formula & symmetry & method & electron effective mass along the a axis [m₀] & electron effective mass along [010] [m₀] & electron m* (∥ c) [m₀] \\
\hline
TeO3 & Pna2_1, #33 & DFT-r2SCAN & 0.38 & 0.40 & 0.47 \\